DFT results

r2SCAN+U predicts that BaNdFe2O5 (P4/mmm) has a ΔH$_f$ of -2.6 eV/atom.

PBEsol predicts that TiCo$_8$S$_8$ (Fm$\bar{3}$m) has a ΔH$_f$ of -0.6 eV/atom.

r2SCAN+rVV10 gives Li$_2$RbI$_3$ (P$\bar{4}$m2) a ΔH$_f$ of -1.5 eV/atom.

r2SCAN gives ScLaSi (I4/mmm) a ΔH$_f$ of -0.7 eV/atom.

r2SCAN gives BiNi$_2$Y$_4$Ca (I4/mcm) a ΔH$_f$ of -0.5 eV/atom.

r2SCAN gives WTa$_2$CN$_2$ (P3m1) a ΔH$_f$ of -0.9 eV/atom.

r2SCAN+U predicts that CoMnFe2O6 (Ibca) has a ΔH$_f$ of -1.6 eV/atom.

r2SCAN predicts that Cd$_2$MgSr$_2$ (C2/m) has a ΔH$_f$ of -0.1 eV/atom.

optB86b-vdW predicts that NbSeI (F$\bar{4}$3m) has a ΔH$_f$ of -0.8 eV/atom.

HSE06 predicts that SrBa$_2$AsN (Ama2) has a ΔH$_f$ of -0.9 eV/atom.

SevenNet-l3i5 (machine-learned potential) predicts that Ti$_3$Rb$_2$KP$_3$Br$_6$ (P$\bar{6}$2m) has a ΔH$_f$ of -1.2 eV/atom.

r2SCAN predicts that ZnCoMn$_2$C (P4/mmm) has a ΔH$_f$ of -0.1 eV/atom.

r2SCAN gives Li2Ba2CeO5 (C2/m) a ΔH$_f$ of -2.9 eV/atom.

r2SCAN predicts that Li5La3 (P4/mmm) has a ΔH$_f$ of 0.0 eV/atom.

HSEsol gives InCuRb$_2$Br$_6$ (I4/m) a ΔH$_f$ of -1.2 eV/atom.

r2SCAN gives KB$_2$AsO$_6$ (Cc) a ΔH$_f$ of -2.1 eV/atom.

r2SCAN+rVV10 predicts that YB$_3$O$_6$ (Ibam) has a ΔH$_f$ of -3.0 eV/atom.

PBE predicts that Pb3Th2Cl14 (C2) has a ΔH$_f$ of -1.7 eV/atom.

HSE06 gives ThAu2As2 (P-3m1) a ΔH$_f$ of -0.7 eV/atom.

r2SCAN gives GaPdRh (Pnma) a ΔH$_f$ of -0.6 eV/atom.

r2SCAN+rVV10 predicts that Bi$_2$Cd$_2$Rb (I4/mmm) has a ΔH$_f$ of -0.3 eV/atom.

r2SCAN gives V$_2$TiMgN$_4$ (P$\bar{3}$m1) a ΔH$_f$ of -1.4 eV/atom.

r2SCAN+rVV10 predicts that MgRb$_2$H$_4$ (Pnma) has a ΔH$_f$ of -0.3 eV/atom.

PBE gives Ag$_4$Mg$_2$SmPr (P4/mmm) a ΔH$_f$ of -0.3 eV/atom.

r2SCAN predicts that Ga$_4$FeMo (F222) has a ΔH$_f$ of -0.1 eV/atom.

r2SCAN+D4 predicts that Sb$_2$PoTe$_2$ (P$\bar{3}$m1) has a ΔH$_f$ of -0.1 eV/atom.

r2SCAN+U+rVV10 gives CoRb$_2$I$_4$ (P2$_1$/m) a ΔH$_f$ of -1.1 eV/atom.

Experimentally, SnF2 (C2/c) has a formation enthalpy of -648.5 kJ/mol, or -2.24 eV/atom (298.15 K). r2SCAN gives SnF$_2$ (P42$_1$2) a ΔH$_f$ of -2.3 eV/atom.

r2SCAN predicts that CuLuO$_2$ (P6$_3$/mmc) has a ΔH$_f$ of -2.6 eV/atom.

As measured, PbSO4 (anglesite, Pnma) has a formation enthalpy of -919.94 kJ/mol (298 K). r2SCANh gives PbSO$_4$ (I$\bar{4}$2m) a ΔH$_f$ of -1.6 eV/atom.

SevenNet-0 (machine-learned potential) gives NiCo$_5$Ta$_2$Ti$_2$ (P4/mmm) a ΔH$_f$ of -0.3 eV/atom.

r2SCAN gives AlNaF$_4$ (R$\bar{3}$m) a ΔH$_f$ of -3.6 eV/atom.